DFT results

LAK run on trigonal Si3GeSn2 (No. 156), -1% biaxial strain in the (0001) plane finished: DOS within ~0.4 eV of E_F = 0.136 states/eV per atom
HSE run on Pd8Zn2Se (P4/mmm) finished: DOS within ~0.4 eV of E_F = 0.408 states/eV per atom
r²SCAN run on tetragonal Ca2Au3InAl4 (No. 115), neutral Au vacancy defect (4-fold site), 30-atom cell finished: DOS within ~0.4 eV of E_F = 0.408 states/eV per atom
WC run on tetragonal Ti3Fe2Zn (No. 123) finished: DOS within ~0.4 eV of E_F = 0.649 states/eV per atom
r2SCAN+SOC run on hexagonal Hf4ZnInN2 (No. 187), neutral antisite Hf on the In sublattice, 32-atom cell finished: DOS within ~0.4 eV of E_F = 0.401 states/eV per atom
optPBE-vdW run on Pd3In (R-3m) finished: DOS within ~0.4 eV of E_F = 0.813 states/eV per atom
GGA-PBEsol run on orthorhombic Ta2NbVW2Mo2 (No. 63) finished: DOS within ~0.4 eV of E_F = 0.738 states/eV per atom, excess enthalpy over a mechanical mixture of Cmmm TaNbWMo and Cmmm TaVWMo = 11.02 meV atom⁻¹
r²SCAN run on cubic IrSn2 (No. 225) finished: DOS within ~0.4 eV of E_F = 0.405 states/eV per atom
vdW-DF2 run on spinel Mg2VO4, Sc atom occupying a vanadium lattice site, 1 in 4 finished: DOS within ~0.4 eV of E_F = 0.265 states/eV per atom, DOS spin polarization near E_F = 92.36 %, total spin magnetic moment of the cell = 1.998 Bohr magnetons, maximum spin magnetic moment on a single atom = 0.822 Bohr magnetons
BEEF-vdW run on PdPt2NiSiGe (P3m1), 4 + 4 superlattice finished: DOS within ~0.4 eV of E_F = 0.334 states/eV per atom
r²SCAN run on monoclinic ZrTa2MoC3 (No. 8) finished: DOS within ~0.4 eV of E_F = 0.268 states/eV per atom
HSE run on orthorhombic La4RuCu3 (No. 25) finished: DOS within ~0.4 eV of E_F = 0.643 states/eV per atom
TM run on Ba3Sr2CaPd3Ag3 (C2), +2% biaxial strain in the (100) plane finished: DOS within ~0.4 eV of E_F = 0.535 states/eV per atom
GGA-PBEsol run on trigonal Ti3V3C4Si2 (No. 156), on the lattice of Ti3Ta3C4Si2 finished: DOS within ~0.4 eV of E_F = 0.496 states/eV per atom
rVV10 run on BiIn3Sb2Te9 (P1), neutral Te vacancy (site 3 of 9), 30-atom cell finished: DOS within ~0.4 eV of E_F = 0.328 states/eV per atom
r²SCAN run on triclinic ZrTeSe (No. 1) finished: DOS within ~0.4 eV of E_F = 0.293 states/eV per atom
rVV10 run on tetragonal TiTe (titanium monotelluride) (No. 129) finished: DOS within ~0.4 eV of E_F = 0.859 states/eV per atom
r²SCAN run on orthorhombic Hf3NbO8 (No. 65), +2% uniaxial strain along [001] (remark: doubtful: a missing or small moment may come from starting with too little spin, or none) finished: DOS within ~0.4 eV of E_F = 0.407 states/eV per atom
WC run on hexagonal Pt3B (No. 182), P atom occupying a B lattice site, 1 in 6 finished: DOS within ~0.4 eV of E_F = 0.466 states/eV per atom
r2SCAN+SOC run on monoclinic NiPt2Au9 (No. 12), +3% biaxial strain in the (001) plane, other dimensions held finished: DOS within ~0.4 eV of E_F = 0.569 states/eV per atom
SG4 run on monoclinic ScCu5Ga7 (No. 8), Zn atom occupying a Ga lattice site (next to 4 Cu, 9 Ga and 1 Sc), 1 in 14 finished: DOS within ~0.4 eV of E_F = 0.261 states/eV per atom
HSE run on monoclinic Ag2InSeS2 (No. 9) finished: DOS within ~0.4 eV of E_F = 0.390 states/eV per atom
r²SCAN run on monoclinic Sc8PdCu2 (No. 12), Ag atom occupying a Cu lattice site, 25% Ag finished: DOS within ~0.4 eV of E_F = 0.877 states/eV per atom
GGA-PBEsol run on tetragonal FeRuAl2 (No. 123) finished: DOS within ~0.4 eV of E_F = 0.869 states/eV per atom, DOS spin polarization near E_F = -56.35 %, maximum spin magnetic moment on a single atom = 1.331 Bohr magnetons
r²SCAN run on hexagonal Ti6CuGa2 (No. 189), Mg atom occupying a Ti lattice site (12-fold site), 1 in 18 finished: DOS within ~0.4 eV of E_F = 1.003 states/eV per atom
vdW-DF2 run on tetragonal Cs2Cd2AsBi (No. 99) finished: DOS within ~0.4 eV of E_F = 0.127 states/eV per atom
r²SCAN run on cubic ReNiSn (No. 215), at 20 GPa finished: DOS within ~0.4 eV of E_F = 0.748 states/eV per atom, DOS spin polarization near E_F = 11.82 %, maximum spin magnetic moment on a single atom = 0.577 Bohr magnetons
SOGGA run on monoclinic ordered In2S0.5SeTe1.5 (No. 8), Br atom occupying a Te lattice site (site 1 of 3), 1 in 9 finished: DOS within ~0.4 eV of E_F = 0.199 states/eV per atom
BEEF-vdW run on Hf3Si2 (P4/mbm), Pd substituting for Si, 6.25% Pd finished: DOS within ~0.4 eV of E_F = 0.697 states/eV per atom
LDA run on Sn3CuO4, nanosheet finished: DOS within ~0.4 eV of E_F = 0.135 states/eV per atom
GGA-PBEsol run on GdYAl4 (F-43m), 1 + 1 superlattice finished: DOS within ~0.4 eV of E_F = 0.556 states/eV per atom, DOS spin polarization near E_F = -12.91 %, maximum spin magnetic moment on a single atom = 6.923 Bohr magnetons
r²SCAN run on Ta2Co3Ni3Al4 (I4/mmm) (remark: doubtful: the average over energy may be far from the value at the Fermi level itself, and can even change the other way) finished: DOS within ~0.4 eV of E_F = 0.644 states/eV per atom